First-principles data

AlZn₂Pd₄Sr (R3̄m, No. 166) by r2SCAN -> average Bader volume of Sr 19.7 Å³, average Bader volume of Pd 21.9 Å³, average Bader volume of Zn 14.3 Å³, average Bader volume of Al 6.1 Å³